{"formula": "Mo4W2Nb", "sg": "I4mm", "xc": "PET-OMat-S (machine-learned potential)", "volume of the unit cell (14 atoms) [Å³]": 227.1}
{"formula": "SnCaI4", "sg": "P2/m", "xc": "DFT (r2SCAN)", "volume of the unit cell [Å³]": 259.1, "number of formula units Z": 1}
{"formula": "AuCu2Zn", "sg": "F222", "xc": "PET-MAD-S 1.6 (machine-learned potential)", "volume of the unit cell (Z = 4) [Å³]": 216.5, "volume per atom [Å³]": 13.53}
{"formula": "ZrHfPbBaO6", "sg": "Pmmm", "xc": "MACE-MPA-0+D3(BJ) (machine-learned potential)", "volume of the unit cell [Å³]": 146.6, "number of formula units Z": 1, "volume per atom [Å³]": 14.66}
{"formula": "Sc18ZnY8N27", "sg": "P3m1", "xc": "r2SCANh", "volume of the unit cell (Z = 1) [Å³]": 663.7, "volume per atom [Å³]": 12.29}
{"formula": "strontium molybdate", "sg": "P2_1/m", "xc": "DFT (r2SCAN)", "volume of the unit cell (12 atoms) [Å³]": 184.5}
{"formula": "PoTe3Se8", "sg": "C2", "xc": "HSE06+D3(BJ)", "volume of the unit cell (Z = 2) [Å³]": 642.8}
{"formula": "ZrBaO2F2", "sg": "R3m", "xc": "SevenNet-0 (machine-learned potential)", "volume of the unit cell (hexagonal axes) [Å³]": 273.6, "number of atoms in the cell": 18, "volume per atom [Å³]": 15.20}
{"formula": "ZnAs2Cl2", "sg": "P-3m1", "xc": "rev-vdW-DF2", "volume of the unit cell [Å³]": 233.2, "number of atoms in the cell": 10}
{"formula": "Ga4SbAs3", "sg": "P-43m", "xc": "PET-MAD-S 1.6 (machine-learned potential)", "volume of the unit cell [Å³]": 194.3, "number of formula units Z": 1}
{"formula": "CsRb2TcO4", "sg": "I-4", "xc": "DFT-PBEsol", "volume of the unit cell [Å³]": 350.8, "number of atoms in the cell": 16}
{"formula": "TaScP2", "sg": "P4/mmm", "xc": "DFT-PBEsol", "volume of the unit cell (Z = 1) [Å³]": 66.14}
{"formula": "AlGaCu2O4", "sg": "P-3m1", "xc": "DFT (r2SCAN)", "volume of the unit cell [Å³]": 83.28, "number of formula units Z": 1}
{"formula": "sodium indate", "sg": "P6_3/mmc", "xc": "hybrid DFT (HSE06)", "volume of the unit cell (Z = 2) [Å³]": 100.4}
{"formula": "SnGeSiN4", "sg": "Pm", "xc": "PET-OMat-S (machine-learned potential)", "volume of the unit cell (14 atoms) [Å³]": 186.2}
{"formula": "cubic perovskite strontium titanate", "xc": "DFT (LDA)", "volume of the unit cell (5 atoms) [Å³]": 57.36, "volume per atom [Å³]": 11.47}
{"formula": "Cu5Ag2Pt", "sg": "Cm", "xc": "SevenNet-l3i5 (machine-learned potential)", "volume of the unit cell [Å³]": 225.3, "number of atoms in the cell": 16, "volume per atom [Å³]": 14.08}
{"formula": "ordered Sn0.125Si0.875", "sg": "Pmm2", "xc": "GFN1-xTB (tight binding)", "volume of the unit cell (8 atoms) [Å³]": 183.6, "volume per atom [Å³]": 22.95}
{"formula": "BiCd4Ag4", "sg": "I4/mmm", "xc": "PET-OMat-S (machine-learned potential)", "volume of the unit cell [Å³]": 380.9, "number of atoms in the cell": 18}
{"formula": "strontium orthoplumbate", "sg": "P2_1/c", "xc": "MACE-MPA-0 (machine-learned potential)", "volume of the unit cell (28 atoms) [Å³]": 503.7}
{"formula": "MoCr2AlC2", "sg": "P63/mmc", "xc": "DFT-PBEsol", "volume of the unit cell [Å³]": 130.7, "number of formula units Z": 2, "volume per atom [Å³]": 10.89}
{"formula": "barium disulfide", "sg": "I4/mcm", "xc": "DFT (LDA)", "volume of the unit cell [Å³]": 310.7, "number of formula units Z": 4}
{"formula": "LiErSe2", "sg": "R-3m", "xc": "DFT (r2SCAN)", "volume of the unit cell (hexagonal axes, Z = 3) [Å³]": 271.7, "volume per atom [Å³]": 22.64}
{"formula": "SnMn8Sr8Na7H48", "sg": "Cm", "xc": "DFT (r2SCAN)", "volume of the unit cell [Å³]": 1606, "number of atoms in the cell": 144, "volume per atom [Å³]": 11.15}